Simulation summary

1. SbTe₃Se₂ (Pm, #6): DFT (LDA) cell volume V (6 atoms) 168.4 Å³
2. Sc₄PAsSb₂ (P2/m, #10): vdW-DF-cx unit cell volume (8 atoms) 175.5 Å³, volume per atom 21.94 Å³
3. Zr₂PdN (R3m, #160): PET-OMAD-S (machine-learned potential) unit cell volume (hexagonal axes, Z = 3) 182.9 Å³
4. HfTiGeSi₃ (C2, #5): PET-OMAD-S (machine-learned potential) unit cell volume 183.2 Å³, number of atoms in the cell 12
5. Ca₂OPo (P4/nmm, #129): DFT (r2SCAN) conventional cell volume 191.0 Å³, number of formula units Z 2
6. In₃Ga₂As₅ (P4/mmm, #123): DFT (r2SCAN) unit cell volume 232.9 Å³, number of atoms in the cell 10, volume per atom 23.29 Å³
7. Nb₂V₂C₃ (C2/m, #12): DFT (r2SCAN) unit-cell volume (14 atoms) 159.7 Å³
8. Al₃₅GeAs₃₆ (P3̄m1, #164): DFT (r2SCAN) unit cell volume 1306 Å³, number of formula units Z 1, volume per atom 18.14 Å³
9. HfSnO₄ (I4̄, #82): MACE-MPA-0 (machine-learned potential) volume of the unit cell 343.4 Å³, number of atoms in the cell 12
10. Y₂NbVO₈ (I4̄m2, #119): DFT (r2SCAN) volume of the conventional unit cell (Z = 2) 335.0 Å³
11. InGaS₂ (I222, #23): SevenNet-0 (machine-learned potential) volume of the conventional unit cell 382.8 Å³, number of atoms in the cell 16
12. AgZnGe (F4̄3m, #216): hybrid DFT (HSE06) unit cell volume (Z = 4) 230.4 Å³
13. AlB₃N₄ (P4̄3m, #215): PET-MAD-S 1.6 (machine-learned potential) cell volume 55.75 Å³, number of atoms in the cell 8
14. HgMg₄Se₂Te₃ (R3m, #160): DFT (PBEsol) unit cell volume (hexagonal axes) 921.7 Å³, number of formula units Z 3
15. Zn₃InGe₄O₁₂ (R3, #146): DFT (r2SCAN) unit cell volume (hexagonal axes) 633.0 Å³, number of atoms in the cell 60
16. Rb₃PSe₄ (I4̄3m, #217): vdW-DF2 unit cell volume 588.3 Å³, number of formula units Z 2
17. ZrCuSi (P6₃/mmc, #194): DFT (PBE) volume of the conventional unit cell 95.70 Å³, number of formula units Z 2
18. ZnTe (F-43m): DFT (PBE) unit cell volume (Z = 4) 239.4 Å³, volume per atom 29.92 Å³
19. SnSi₃C₂Ge₂ (R3m, #160): DFT (LDA) volume of the conventional unit cell (hexagonal axes) 375.1 Å³, number of atoms in the cell 24, volume per atom 15.63 Å³
20. InGa₆N₄As₃ (R3m, #160): PET-OMat-S (machine-learned potential) volume of the unit cell (hexagonal axes) 718.8 Å³, number of formula units Z 3
21. MnAs₂ (Pnnm, #58): hybrid DFT (HSE06) (remark: doubtful) cell volume 118.8 Å³, number of atoms in the cell 6
22. ScMgRuH₆ (F4̄3m, #216): DFT (r2SCAN) unit cell volume (Z = 4) 294.5 Å³
23. Li2Sr2PAs (P-6m2): DFT (PBEsol) cell volume 133.7 Å³, number of atoms in the cell 6, volume per atom 22.28 Å³
24. ScBi₇O₄S₈ (I4mm, #107): rev-vdW-DF2 cell volume (40 atoms) 862.7 Å³
25. TiNiGe2 (Pmn21): PET-OMat-S (machine-learned potential) unit cell volume 119.6 Å³, number of formula units Z 2, volume per atom 14.95 Å³
26. HgCdSSe (Cm, #8): SevenNet-l3i5 (machine-learned potential) volume of the unit cell 456.0 Å³, number of formula units Z 4
27. Ba₃Mg₃Sb₂AsH₃ (R3, #146): PET-MAD-S 1.6 (machine-learned potential) cell volume V (hexagonal axes) 894.3 Å³, number of atoms in the cell 36
28. NaLu₅S₈ (P2/m, #10): DFT (r2SCAN) unit-cell volume 325.6 Å³, number of formula units Z 1
29. VCr7 (I4/mmm): hybrid DFT (HSE06) cell volume V (Z = 2) 180.7 Å³
30. Zr₁₁VO₂₄ (P1, #1): r²SCAN+U volume of the unit cell (36 atoms) 421.6 Å³
31. In₇GaAs₈ (Pm, #6): DFT (PBE) cell volume V (16 atoms) 467.1 Å³, volume per atom 29.19 Å³
32. NdMnAl₄ (Cmcm, #63): DFT (PBE) unit cell volume (Z = 4) 448.6 Å³